Calculated properties

Q: What does DFT-PBEsol give for AlB2-type ScB₂ [P6/mmm]?
A: The unit cell volume is 29.49 Å³ and the number of formula units Z is 1.

Q: What does DFT-PBEsol give for Al [P4132]?
A: The unit cell volume is 333.9 Å³ and the number of atoms in the cell is 20.

Q: What does PET-OMat-S (machine-learned potential) give for PdCs₂Br₄ [P4/mmm]?
A: The unit cell volume (7 atoms) is 314.8 Å³.

Q: What does DFT-r2SCAN give for K₂Ca₂C₃O₉ [R3]?
A: The unit cell volume (hexagonal axes) is 1263 Å³, the number of atoms in the cell is 96 and the volume per atom is 13.16 Å³.

Task: estimate the DFT-r2SCAN result for V₂HfBaO₈ [I4̄].
Answer: unit cell volume 299.5 Å³ and number of formula units Z 2

Q: What does DFT-PBEsol give for AuCuSn2 [P3m1]?
A: The unit cell volume (12 atoms) is 246.5 Å³ and the volume per atom is 20.54 Å³.

Task: estimate the r2SCAN+rVV10 result for In₂Na₂GeSe₆ [Cc].
Answer: unit cell volume (44 atoms) 1250 Å³

Task: estimate the vdW-DF2 result for GaLuO₃ [P6₃/mmc].
Answer: unit cell volume 131.2 Å³ and number of atoms in the cell 10

Q: What does DFT-r2SCAN give for NaAg2MgZnGa3S8 [P2]?
A: The unit cell volume (16 atoms) is 349.6 Å³.

Q: What does r2SCAN+U give for V₄FeMgO₁₂ [C2/c]?
A: The unit cell volume (72 atoms) is 995.0 Å³.

Task: estimate the DFT-r2SCAN result for CdNi₄Si [P4/mmm].
Answer: unit cell volume 84.00 Å³, number of formula units Z 1 and volume per atom 14.00 Å³

Q: What does SevenNet-l3i5 (machine-learned potential) give for NaLaTa2O7 [P4/mmm]?
A: The unit cell volume is 168.6 Å³ and the number of atoms in the cell is 11.

Q: What does r2SCAN+rVV10 give for AuCsBrCl₂ [P4/mmm]?
A: The unit cell volume (Z = 4) is 611.4 Å³ and the volume per atom is 30.57 Å³.

Task: estimate the PET-MAD-S 1.6 (machine-learned potential) result for Zr₂Mg₃ [R3̄m].
Answer: unit cell volume (hexagonal axes, 15 atoms) 350.2 Å³

Task: estimate the r2SCAN-L result for GeS₂ [P4₁2₁2].
Answer: unit cell volume 284.1 Å³ and number of atoms in the cell 12

Q: What does DFT-PBE give for MoWN₂ [P3̄m1]?
A: The unit cell volume is 40.65 Å³ and the number of formula units Z is 1.